Compound, Symmetry, Case, Functional, Remark, Energy referenced to the solution from a ferromagnetic initial guess [meV per Mn atom]
ZrMn6AlIn3Sn2, P-6m2, no spin, MS-PBEl, doubtful: it includes the strain energy of another functional's geometry, 531.8